First-principles data

## K₂SnTe₃ in Cmce
r2SCAN+rVV10 results
average volume of potassium atoms by Bader partitioning: 22.5 Å^3
average volume of tin atoms by Bader partitioning: 24.2 Å^3
average volume of tellurium atoms by Bader partitioning: 48.4 Å^3

## La₂ZnO₄ in Pnma
r²SCAN results
average volume of lanthanum atoms by Bader partitioning: 19.5 Å^3
average volume of zinc atoms by Bader partitioning: 15.6 Å^3
average volume of oxygen atoms by Bader partitioning: 16.5 Å^3

## Ag₂SiTe₃ in Cc
r2SCAN+rVV10 results
average volume of silver atoms by Bader partitioning: 24.7 Å^3
average volume of silicon atoms by Bader partitioning: 17.2 Å^3
average volume of tellurium atoms by Bader partitioning: 37.2 Å^3

## C₁₀H₁₄ in P2₁/c
r2SCAN+rVV10 results
average volume of carbon atoms by Bader partitioning: 11.3 Å^3
average volume of hydrogen atoms by Bader partitioning: 6.6 Å^3

## KSmP4O12 in C2/c
r²SCAN results
average volume of potassium atoms by Bader partitioning: 20.8 Å^3
average volume of samarium atoms by Bader partitioning: 14.8 Å^3
average volume of phosphorus atoms by Bader partitioning: 2.9 Å^3
average volume of oxygen atoms by Bader partitioning: 16.1 Å^3

## BaAu2Ga3 in P6/mmm
r²SCAN results
average volume of barium atoms by Bader partitioning: 25.4 Å^3
average volume of gold atoms by Bader partitioning: 23.5 Å^3
average volume of gallium atoms by Bader partitioning: 18.7 Å^3

## Cd₂Br₃F in C2/m
r2SCAN+rVV10 results
average volume of cadmium atoms by Bader partitioning: 16.3 Å^3
average volume of bromine atoms by Bader partitioning: 35.1 Å^3
average volume of fluorine atoms by Bader partitioning: 15.3 Å^3

## Cm4NiRh3 in Pmm2
r²SCAN results
⟨V_Bader⟩(Cm): 21.0 Å^3
average volume of nickel atoms by Bader partitioning: 18.6 Å^3
average volume of rhodium atoms by Bader partitioning: 22.7 Å^3

## Zr₃GeCN in P-3m1
r²SCAN results
average volume of zirconium atoms by Bader partitioning: 12.9 Å^3
average volume of germanium atoms by Bader partitioning: 23.9 Å^3
average volume of carbon atoms by Bader partitioning: 14.3 Å^3
average volume of nitrogen atoms by Bader partitioning: 12.9 Å^3

## TlY(CO₃)₂ in C2/c
r²SCAN results
average volume of thallium atoms by Bader partitioning: 27.8 Å^3
average volume of yttrium atoms by Bader partitioning: 12.2 Å^3
average volume of carbon atoms by Bader partitioning: 3.0 Å^3
average volume of oxygen atoms by Bader partitioning: 14.8 Å^3

## MnRu₃Ir₁₂ in P4/mmm
r²SCAN results
average volume of manganese atoms by Bader partitioning: 9.1 Å^3
average volume of ruthenium atoms by Bader partitioning: 12.4 Å^3
average volume of iridium atoms by Bader partitioning: 14.8 Å^3

## Nb6CoGa in Pm-3
r²SCAN results
average volume of niobium atoms by Bader partitioning: 16.6 Å^3
average volume of cobalt atoms by Bader partitioning: 16.4 Å^3
average volume of gallium atoms by Bader partitioning: 17.7 Å^3

## C₁₃H₈N₂O₅ in Fdd2
r2SCAN+rVV10 results
average volume of carbon atoms by Bader partitioning: 10.1 Å^3
average volume of hydrogen atoms by Bader partitioning: 5.8 Å^3
average volume of oxygen atoms by Bader partitioning: 16.8 Å^3
average volume of nitrogen atoms by Bader partitioning: 7.1 Å^3

## Nb₂NiIr in P4/mmm
r²SCAN results
average volume of niobium atoms by Bader partitioning: 13.4 Å^3
average volume of nickel atoms by Bader partitioning: 13.0 Å^3
average volume of iridium atoms by Bader partitioning: 20.1 Å^3

## MnSnMoO₆ in P4₂nm
r2SCAN+U results
average volume of manganese atoms by Bader partitioning: 8.0 Å^3
average volume of tin atoms by Bader partitioning: 9.8 Å^3
average volume of molybdenum atoms by Bader partitioning: 9.4 Å^3
average volume of oxygen atoms by Bader partitioning: 12.3 Å^3

## Ca₃La₄O₉ in R3
r²SCAN results
average volume of calcium atoms by Bader partitioning: 13.3 Å^3
average volume of lanthanum atoms by Bader partitioning: 19.5 Å^3
average volume of oxygen atoms by Bader partitioning: 17.9 Å^3

## BaMg₂In₃ in P6₃/mmc
r²SCAN results
average volume of barium atoms by Bader partitioning: 31.4 Å^3
average volume of magnesium atoms by Bader partitioning: 10.8 Å^3
average volume of indium atoms by Bader partitioning: 40.8 Å^3

## La₂YInO₆ in P2₁/c
r²SCAN results
average volume of lanthanum atoms by Bader partitioning: 18.7 Å^3
average volume of yttrium atoms by Bader partitioning: 11.9 Å^3
average volume of indium atoms by Bader partitioning: 11.5 Å^3
average volume of oxygen atoms by Bader partitioning: 14.3 Å^3

## Ba₄OSe₂S in Imma
r2SCAN+rVV10 results
average volume of barium atoms by Bader partitioning: 27.7 Å^3
average volume of oxygen atoms by Bader partitioning: 22.8 Å^3
average volume of selenium atoms by Bader partitioning: 40.6 Å^3
average volume of sulfur atoms by Bader partitioning: 34.6 Å^3

## Pt2InS3 in P-3m1
r²SCAN results
average volume of platinum atoms by Bader partitioning: 18.5 Å^3
average volume of indium atoms by Bader partitioning: 19.9 Å^3
average volume of sulfur atoms by Bader partitioning: 20.0 Å^3

## HfZrIn in I4mm
r²SCAN results
average volume of hafnium atoms by Bader partitioning: 21.8 Å^3
average volume of zirconium atoms by Bader partitioning: 18.6 Å^3
average volume of indium atoms by Bader partitioning: 26.7 Å^3

## Zr₂Ti₄Co₃C₃ in C2/c
r²SCAN results
average volume of zirconium atoms by Bader partitioning: 13.8 Å^3
average volume of titanium atoms by Bader partitioning: 9.2 Å^3
average volume of cobalt atoms by Bader partitioning: 18.1 Å^3
average volume of carbon atoms by Bader partitioning: 12.8 Å^3

## Sc₅Zr₃N₈ in R-3m
r²SCAN results
average volume of scandium atoms by Bader partitioning: 8.9 Å^3
average volume of zirconium atoms by Bader partitioning: 11.0 Å^3
average volume of nitrogen atoms by Bader partitioning: 13.6 Å^3

## UMn4P2 in P42/mnm
r²SCAN results
average volume of uranium atoms by Bader partitioning: 20.1 Å^3
average volume of manganese atoms by Bader partitioning: 12.3 Å^3
average volume of phosphorus atoms by Bader partitioning: 18.1 Å^3